Computed values

Task: estimate the r2SCAN+rVV10 result for monoclinic Sc2CoSiGe [C2/m].
Answer: unit-cell volume (Z = 4) 324.2 Å³ and volume per atom 16.21 Å³

Q: What does HSE06 give for monoclinic SrZrTi2O7 [C2]?
A: The unit-cell volume is 323.5 Å³ and the number of atoms in the cell is 22.

Q: What does SevenNet-0 (machine-learned potential) give for hexagonal Y3IrCuNiAl3 [P-62c]?
A: The unit cell volume is 344.3 Å³ and the number of atoms in the cell is 18.

Task: estimate the r2SCAN result for Ba2YRuO6 [Fm-3m].
Answer: unit cell volume 582.0 Å³ and number of formula units Z 4

Task: estimate the LDA result for tetragonal HfFe2In [P4/mmm].
Answer: cell volume V (Z = 1) 56.56 Å³ and volume per atom 14.14 Å³

Task: estimate the Stillinger-Weber (force field) result for rhombohedral Cd3HgSeTe3 [R3m].
Answer: conventional cell volume (hexagonal axes, 24 atoms) 775.3 Å³

Task: estimate the PBEsol result for monoclinic K2ThAu2Te4 [C2/m].
Answer: conventional cell volume (18 atoms) 596.6 Å³

Task: estimate the PET-MAD-S 1.6 (machine-learned potential) result for tetragonal MgLa2N2 [I4/mmm].
Answer: cell volume 190.2 Å³ and number of atoms in the cell 10

Q: What does r2SCAN give for ZrPdCuAl [P-6m2]?
A: The conventional cell volume (Z = 2) is 130.0 Å³.

Q: What does r2SCAN give for orthorhombic PtSnO4 [Pmn21]?
A: The volume of the unit cell is 463.3 Å³ and the number of formula units Z is 6.

Q: What does r2SCAN give for Al4N3Sb [Pm]?
A: The cell volume V is 121.2 Å³ and the number of atoms in the cell is 8.

Q: What does GAM give for tetragonal Ta2MoPt [P4/mmm]?
A: The unit cell volume is 67.46 Å³, the number of atoms in the cell is 4 and the volume per atom is 16.86 Å³.

Q: What does r2SCAN give for hexagonal BaAuGa [P-6m2]?
A: The unit cell volume (Z = 1) is 84.90 Å³.

Q: What does LDA give for rhombohedral ordered SrS0.5Te0.5 [R-3m]?
A: The unit-cell volume (hexagonal axes, 12 atoms) is 359.5 Å³.

Q: What does PBEsol give for cubic HfWMn4 [F-43m]?
A: The unit cell volume (24 atoms) is 307.4 Å³.

Q: What does r2SCAN+rVV10 give for 1T-CrTe2 [P-3m1]?
A: The unit-cell volume (Z = 1) is 77.97 Å³.

Q: What does r2SCAN give for YScTeSe [R3m]?
A: The volume of the unit cell (hexagonal axes, 12 atoms) is 296.2 Å³.

Q: What does r2SCAN give for hexagonal Ba2Au2SnP [P-6m2]?
A: The cell volume is 174.5 Å³ and the number of atoms in the cell is 6.

Q: What does r2SCAN give for cubic TiIrMgAl [F-43m]?
A: The unit-cell volume is 240.1 Å³ and the number of formula units Z is 4.

Task: estimate the PET-OMat-S (machine-learned potential) result for rhombohedral Be2Zn5Se2Te5 [R3m].
Answer: cell volume V (hexagonal axes, Z = 3) 1090 Å³ and volume per atom 25.94 Å³

Q: What does r2SCAN+rVV10 give for monoclinic CsRbSiTe3 [C2/m]?
A: The unit-cell volume (24 atoms) is 1006 Å³.

Q: What does r2SCAN-L give for monoclinic CsRbAl2S4 [C2]?
A: The unit cell volume (16 atoms) is 468.4 Å³.

Task: estimate the r2SCAN result for tetragonal CaSc2AlO [P4/mmm].
Answer: volume of the unit cell 91.50 Å³ and number of atoms in the cell 5

Task: estimate the HSE06+D3(BJ) result for Sr2AsPS6 [R3].
Answer: conventional cell volume (hexagonal axes) 728.4 Å³ and number of formula units Z 3

Q: What does PBEsol give for rhombohedral Y3TiO6 [R3]?
A: The unit cell volume (hexagonal axes, Z = 3) is 393.4 Å³.

Task: estimate the r2SCAN result for Fe3Co5NiGe3 [P3m1].
Answer: unit cell volume 140.3 Å³ and number of formula units Z 1

Q: What does SevenNet-0 (machine-learned potential) give for monoclinic Zn3Al [C2/m]?
A: The unit-cell volume is 123.9 Å³, the number of formula units Z is 2 and the volume per atom is 15.48 Å³.

Task: estimate the WC result for cubic CaSiO3 perovskite.
Answer: conventional cell volume 45.32 Å³ and number of formula units Z 1

Q: What does r2SCAN give for rhombohedral Ca2La2Pt3 [R-3m]?
A: The unit cell volume (hexagonal axes) is 542.6 Å³, the number of atoms in the cell is 21 and the volume per atom is 25.84 Å³.

Q: What does r2SCAN give for rhombohedral Ti3Co2Cu2Sb4 [R3m]?
A: The volume of the unit cell (hexagonal axes) is 616.1 Å³, the number of atoms in the cell is 33 and the volume per atom is 18.67 Å³.

Task: estimate the PET-OMat-S (machine-learned potential) result for orthorhombic GeSnO3 [Amm2].
Answer: cell volume (Z = 2) 139.2 Å³

Task: estimate the PET-MAD-S 1.6 (machine-learned potential) result for tetragonal VTiRh6 [P4/mmm].
Answer: volume of the unit cell 109.4 Å³, number of formula units Z 1 and volume per atom 13.68 Å³